- Ag2 Al1 F6 Na1 (R-3, #148): WC unit-cell volume (hexagonal axes, 30 atoms) 377.0 Å³, volume per atom 12.57 Å³
- Ga1 In2 Sb3 (P3m1, #156): r²SCAN+SOC unit-cell volume 397.6 Å³, number of atoms in the cell 12